Crystal, Space group, Theory, Result
Li2HfTiRh2Pb2, #115, LAK, unit cell volume 138.3 Å³; number of atoms in the cell 8
In2PN, P-4m2, PET-OMAD-S (machine-learned potential), unit cell volume (Z = 1) 80.12 Å³
Ti3RuC, #123, DFT (r2SCAN), unit cell volume 67.50 Å³; number of formula units Z 1
Sc2GaN3, P-3m1, DFT (PBE), unit cell volume 65.66 Å³; number of formula units Z 1
wurtzite AlAs, P63mc, PBE+D3(BJ)-ATM, unit cell volume 91.16 Å³; number of atoms in the cell 4
Y3CuAl3Sn2, #189, DFT (PBEsol), unit cell volume (Z = 1) 191.3 Å³
Mg3HgS4, #215, DFT (r2SCAN), unit cell volume 187.1 Å³; number of formula units Z 1
NaRb2TlF6, #148, vdW-DF3-opt1, "unit cell volume (hexagonal axes, Z = 3) 504.9 Å³"
SrAlSi, #187, DFT (PBE), unit cell volume 74.82 Å³; number of formula units Z 1; volume per atom 24.94 Å³
HfRu3Be2Al6, P6/mmm, DFT (r2SCAN), unit cell volume (12 atoms) 165.8 Å³
Ge2SnN4, #160, PET-OMAD-S (machine-learned potential), unit cell volume (hexagonal axes) 464.5 Å³; number of atoms in the cell 42
TiTaAl4, Cmcm, DFT (r2SCAN), unit cell volume (Z = 4) 379.0 Å³